Simulation summary

## TiZr3S6Se2 (R-3m, rhombohedral)
WC results
volume: 22.4 Å³/atom